Task: estimate the HSE06 hybrid DFT result for Ba3 Ca1 Nb2 O9 (space group P-3m1).
Answer: ion-clamped dielectric constant 4.17, index of refraction 2.04, birefringence Δn 0.041, normal-incidence reflectance below the band gap 0.117 and electronic polarisability 27.1 Å³ per formula unit

Task: estimate the r2SCAN meta-GGA result for Ge1 Mn6 V1 (space group P4/mmm).
Answer: ⟨q_Bader⟩(V) 0.52 e, ⟨q_Bader⟩(Mn) 0.07 e and ⟨q_Bader⟩(Ge) -0.94 e

Task: estimate the r2SCAN+rVV10 result for Ba1 Er2 Se4 (space group Pnma) (at a temperature of 300 K).
Answer: median mean free path of heat-carrying phonons 30 nm, median group velocity of heat-carrying phonons 1.9 km/s and median τ_ph (heat carriers) 15 ps

Q: What does r2SCAN meta-GGA give for Ac1 O6 Sc1 Te1 (space group P312)?
A: The electric field gradient (EFG) V_zz at tellurium nuclei is 0.66 ×10²¹ V/m², the Te quadrupolar asymmetry parameter η_Q is 0.00, the electric field gradient (EFG) V_zz at oxygen nuclei is 10.2 ×10²¹ V/m², the O quadrupolar asymmetry parameter η_Q is 0.13, the magnitude of the O quadrupole coupling constant is 6.30 MHz and the highest zero-field quadrupole resonance frequency of the O nuclei is 1.88 MHz.

Q: What does r2SCAN+rVV10 give for Pb2CdI6 (space group P-31m)?
A: The energy separation between the two highest valence bands is 0.01 eV.

Q: What does r2SCAN+rVV10 give for Cd1 Cl3 H4 N1 (space group Pnma)?
A: The nitrogen 2p occupation number per atom is 4.2, the VBM-referenced center of mass of the occupied N 2p partial DOS is -7.20 eV, the hydrogen 1s occupation number per atom is 0.5, the VBM-referenced center of mass of the occupied H 1s partial DOS is -7.20 eV, the cadmium 4d occupation number per atom is 10 and the VBM-referenced center of mass of the occupied Cd 4d partial DOS is -6.31 eV.

Task: estimate the r2SCAN meta-GGA result for Fe1 Li4 N2 (space group Immm).
Answer: formation energy per atom -0.36 eV/atom

Task: estimate the r2SCAN meta-GGA result for Al2 V1 Zn1 (space group P4/mmm).
Answer: formation energy per atom -0.22 eV/atom

Task: estimate the r2SCAN+rVV10 with HSE06 band edges result for the N_S defect in Al2 Mg2 S5 (space group P-3m1) (crystallographic site 2d, x/a = 1/3, y/b = 2/3, z/c = 0.39) (remark: further charges may be stable).
Answer: number of unpaired electrons in the 0 charge state 1 and number of unpaired electrons in the -1 charge state 0.00

Task: estimate the r2SCAN meta-GGA result for Ag1 Ca2 O6 Ru1 (space group R3) (at a temperature of 300 K).
Answer: lattice heat conductivity 3.6 W m⁻¹ K⁻¹, isotopically pure lattice thermal conductivity 3.6 W m⁻¹ K⁻¹, phonon thermal conductivity for a grain size of 100 nm 2.7 W m⁻¹ K⁻¹, thermal diffusivity α (lattice only) 1.3 mm²/s, C_V/V 2.69 MJ/(m³ K) and heat-capacity-weighted anharmonic phonon linewidth as a percentage of frequency 3.2

Task: estimate the r2SCAN meta-GGA result for ordered Sn₀.₁₂₅Ge₀.₁₂₅Si₀.₇₅ (space group Pmm2) (+1.5% shear deformation between [010] and [001]) (remark: without LO-TO splitting).
Answer: highest-frequency Γ mode without LO–TO splitting 486 cm-1

Task: estimate the r2SCAN meta-GGA result for Br10 K1 Li1 Sn4 (space group I422) (remark: doubtful).
Answer: electron band mass 0.43 mₑ

Task: estimate the r2SCAN meta-GGA result for Ni3 Si4 Th2 Zn1 (space group P-4m2).
Answer: cell volume per atom 16.1 A^3/atom

Task: estimate the r2SCAN+rVV10 with HSE06 band edges result for P6/mmm NdGa2(10-12) on P4/nmm BaHCl(001) (remark: this method failed a lab check: a barrier's change between two metals on one substrate; 4f levels left out).
Answer: E_c − E_F at the interface 1.25 eV and E_F − E_v at the interface 3.18 eV

Task: estimate the r2SCAN+rVV10 result for C8 F4 N2 (space group P2₁2₁2₁).
Answer: formation energy per atom -0.33 eV/atom

Q: What does r2SCAN+rVV10 give for Ag3 Po4 Ta1 (space group P-43m)?
A: The D_calc is 8.29 g/cc, the formation energy with respect to competing phases is 59 meV/atom and the energy of cohesion is 3.44 eV/atom.

Task: estimate the r2SCAN meta-GGA result for a (10-10)-oriented Ga1 Hf4 N2 surface (space group P6₃/mmc).
Answer: surface energy per unit area 1.86 J/m²

Q: What does r2SCAN meta-GGA give for In1 O3 Sc1 (space group P6₃/mmc)?
A: The F_vib including zero-point energy at 50 K is 64 meV/atom, the F_vib including zero-point energy at 100 K is 63 meV/atom, the F_vib including zero-point energy at 200 K is 54 meV/atom, the F_vib including zero-point energy at 298 K is 38 meV/atom, the F_vib including zero-point energy at 600 K is -48 meV/atom and the F_vib including zero-point energy at 1000 K is -218 meV/atom.

Task: estimate the DFT (PBEsol) result for Hf2ZrC3 (space group P-3m1).
Answer: 300 K nanowire resistivity for a square cross section 8 nm on a side 50.9 uOhm cm

Task: estimate the PBE0 result for the (La_Hf + Y_Zr) complex in ordered Hf₀.₅Zr₀.₅O₂ (space group Pc) (ordered alloy) (remark: the host may rearrange around La_Hf–Y_Zr(+1)).
Answer: (+1/0) charge transition level above the VBM 0.95 eV

Q: What does r2SCAN meta-GGA give for Cu2 Pt1 Sc4 Zn1 (space group R-3m)?
A: The spectral position of the reflectivity minimum is 400 nm and the reflectivity at the bottom of the spectral dip is 32 %.

Task: estimate the r2SCAN meta-GGA result for WCrP (space group Pnma).
Answer: elastic stiffness constant C11 342 GPa, elastic stiffness constant C12 254 GPa, elastic stiffness constant C13 128 GPa, elastic stiffness constant C22 349 GPa, elastic stiffness constant C23 181 GPa and elastic stiffness constant C33 417 GPa

Task: estimate the HSE06+SOC result for holes in Al5 P3 S3 (space group Pmm2).
Answer: 300 K Seebeck coefficient when doped to 1e+18 carriers per cubic centimeter 629 μV K⁻¹, 300 K Seebeck coefficient when doped to 1e+19 carriers per cubic centimeter 431 μV K⁻¹, 300 K Seebeck coefficient when doped to 1e+20 carriers per cubic centimeter 235 μV K⁻¹ and 300 K Seebeck coefficient when doped to 1e+21 carriers per cubic centimeter 49 μV K⁻¹

Q: What does r2SCAN meta-GGA give for C1 Ce3 I5 (space group P-1)?
A: The E_hull is 0.0 meV/atom, the energy of cohesion is 4.34 eV/atom, the D_calc is 5.14 g/cc and the formation energy per atom including spin-orbit coupling is -1.455 eV/atom.